Simulation summary

| compound | space group | method | remark | lattice thermal conductivity along a at 300 K by the Boltzmann equation in r2SCAN+U [W/(m K)] | lattice thermal conductivity along b at 300 K by the Boltzmann equation in r2SCAN+U [W/(m K)] | lattice thermal conductivity along c at 300 K by the Boltzmann equation in r2SCAN+U [W/(m K)] | lattice thermal conductivity in its best direction at 300 K by the Boltzmann equation in r2SCAN+U [W/(m K)] | mean lattice thermal conductivity with one isotope of each element at 300 K by the Boltzmann equation in r2SCAN+U [W/(m K)] |
|---|---|---|---|---|---|---|---|---|
| Bi2FeGaO6 | P1 | r2SCAN+U | without scattering by spins | 1.87 | 1.77 | 1.73 | 2.68 | 1.92 |